Calculated properties

trigonal CoLaTeO$_6$ [P312] was studied in DFT (r2SCAN) (remark: signs depend on the cell's orientation), where its second-order nonlinear coefficient d$_{22}$ equals 4.04 pm/V.
orthorhombic Al$_8$Co$_2$Ce [Pbam] was studied in DFT (r2SCAN), where its Al 3p orbital occupancy per atom equals 2.1 and its centroid of the occupied Al 3p PDOS (E$_F$ = 0) equals -3.95 eV.
tetragonal Ir$_6$CrZr [P4/mmm] (fixed VCrIr$_6$ cell) was studied in DFT (PBEsol), where its average distance from each atom to its closest neighbor equals 2.616 angstrom and its average distance from the Zr site to its 12 nearest neighbors equals 2.715 angstrom.
Within DFT (r2SCAN), hexagonal Ca$_2$Li$_2$Si$_2$O$_7$ [P6$_1$22] is found to have a Li RMS displacement per axis at 298 K of 0.106 angstrom, a Ca RMS displacement per axis at 298 K of 0.098 angstrom, a Si RMS displacement per axis at 298 K of 0.066 angstrom and an O RMS displacement per axis at 298 K of 0.089 angstrom.
hexagonal YHBrI [P6$_3$mc] (+1% [0001] uniaxial strain) was studied in rVV10, where its mean atomic volume equals 24.8 Å³ per atom.
Ca4AsNSe [No. 107] was studied in DFT (r2SCAN) (remark: without LO-TO splitting), where its maximum zone-center phonon frequency (no LO-TO splitting) equals 439 1/cm.
Within DFT (r2SCAN), Pd3Pt3Ag2 [C2/m] is found to have a second-order elastic constant C$_{44}$ of 69.7 GPa, a second-order elastic constant C$_{55}$ of 75.4 GPa, a second-order elastic constant C$_{66}$ of 23.1 GPa, a second-order elastic constant C$_{15}$ of 0.9 GPa, a second-order elastic constant C$_{25}$ of -3.2 GPa and a second-order elastic constant C$_{35}$ of -6.7 GPa.
orthorhombic NiSrC$_2$ [Amm2] was studied in r²SCAN shifted to the HSE06 gap, where its refractive index n (λ → ∞) equals 3.18, its ε$_∞$ equals 10.1, its n(589 nm) equals 4.61, its Δn(λ → ∞) equals 0.686, its Δn at 589 nm equals 0.984 and its optical absorption edge at 1 μm⁻¹ (direct transitions only) equals 1.21 eV.
Within DFT (r2SCAN), a (302)-oriented orthorhombic Rh$_2$CaO$_4$ surface [Pnma] is found to have a surface energy per unit area of 1.85 J/m2.
triclinic C$_{20}$H$_{18}$Br$_4$Cl$_2$I$_2$N$_2$O$_2$ [P-1] was studied in r²SCAN+rVV10, where its electron effective mass in a direction tilted 12 degrees from the a axis equals 4.7 m_0, its m$_e$* at 14° from the (010) plane normal equals 6.6 m_0 and its effective mass m$_n$* for electrons 9° away from the c axis equals 21 m_0.
Within DFT (r2SCAN), rhombohedral Zr$_4$MnS$_8$ [R-3m] is found to have a Mn 3d orbital occupancy per atom of 5.3, a centroid of the occupied Mn 3d PDOS (E$_F$ = 0) of -3.71 eV, a Zr 4d orbital occupancy per atom of 2.7, a S 3p orbital occupancy per atom of 4.6 and a centroid of the occupied S 3p PDOS (E$_F$ = 0) of -4.03 eV.
monoclinic PuPtBa$_2$O$_6$ [C2/m] was studied in DFT (r2SCAN), where its effective mass m$_n$* for electrons 2° away from the c axis equals 0.93 m_0, its b-axis electron effective mass equals 3.3 m_0 and its effective mass of conduction electrons along a direction inclined 2° to the reciprocal lattice vector a* equals 19 m_0.
Electrons in TaO2 [I41/a] was studied in r²SCAN with spin–orbit coupling (remark: The undoped crystal's own electrons and holes change the coefficient by 10 μV/K or more up to 10¹⁹ per cm³ at 600 K and up to 10²⁰ at 900 K, and the second set's often at heavier doping and lower temperature too. Those values hang on the gap, and on giving electrons and holes the same relaxation time. r2SCAN usually makes a gap too narrow. HSE06 gives these bands a gap of 1.32 eV), where its max. power factor/τ (T = 300 K) equals 18 ×10¹⁰ W/(m K² s), its max. power factor/τ (T = 600 K) equals 31 ×10¹⁰ W/(m K² s) and its max. power factor/τ (T = 900 K) equals 35 ×10¹⁰ W/(m K² s).
CaNiP2O7 [No. 2] was studied in r²SCAN+U (remark: without LO-TO splitting), where its maximum zone-center phonon frequency (no LO-TO splitting) equals 1182 1/cm.
BAs(001) covered by PdSn was studied in r²SCAN with HSE06 band edges (remark: this method failed its lab check), where its n-type Schottky barrier equals 1.42 eV and its p-type Schottky barrier equals 0.34 eV.
a (31-3)-oriented monoclinic ordered Mg$_{0.75}$Hg$_{0.25}$O surface [Cm] was studied in DFT (r2SCAN), where its surface energy per unit area equals 1.08 J/m2.
monoclinic PuMn$_2$CaO$_6$ [Cm] was studied in r²SCAN+U, where its μ_0M_s equals 1.25 T and its degree of spin polarisation at the Fermi energy equals 100 %.
Within r²SCAN+D3(BJ), Bi2TeO5 [Aem2] is found to have a formation energy of -1.30 eV atom⁻¹.
Within HSE06 with spin–orbit coupling, InP/ZnS0.1875Te0.8125 on InP(110) is found to have a band offset VBM(first layer) − VBM(second layer) of -0.299 eV, a calculated band gap of the first layer of 1.384 eV and a calculated band gap of the second layer of 1.881 eV.
C12H24CuN10O8 [P-1] was studied in r²SCAN+rVV10, where its bulk modulus K equals 25 GPa.
Within r²SCAN+rVV10, a CuGaSe$_2$(110)/ZnGeP$_2$(110) stack is found to have a W$_{sep}$ of 1.58 J/m2, a closest atomic contact across the interface of 2.20 angstrom and a potential step due to the interface dipole of -0.12 eV.
Within DFT (r2SCAN), monoclinic CuCa$_2$As$_2$ [C2/m] is found to have a zz component of the Cu electric-field-gradient tensor in its principal axis system of 7.57 ×10²¹ V/m², a Cu quadrupolar asymmetry parameter η$_Q$ of 0.25, an absolute value of eQV_zz/h at the copper nucleus of 40.3 MHz and a highest ν$_{NQR}$(Cu) of 20.3 MHz.
Within B3PW91, hexagonal Ba$_3$As$_2$Sb [P-62m] is found to have a calculated smallest valence-to-conduction band gap at the same k-point of 1.489 eV.
P-type transport in skutterudite CoAs$_3$ was studied in r²SCAN with spin–orbit coupling (remark: The undoped crystal's own electrons and holes change the coefficient by 10 μV/K or more up to 10¹⁹ per cm³ at 600 K and up to 10¹⁹ at 900 K, and the second set's often at heavier doping and lower temperature too. Those values hang on the gap, and on giving electrons and holes the same relaxation time. r2SCAN usually makes a gap too narrow. HSE06 gives these bands a gap of 0.58 eV), where its max. power factor/τ (T = 300 K) equals 0.87 ×10¹⁰ W/(m K² s), its max. power factor/τ (T = 600 K) equals 2.9 ×10¹⁰ W/(m K² s) and its max. power factor/τ (T = 900 K) equals 5.7 ×10¹⁰ W/(m K² s).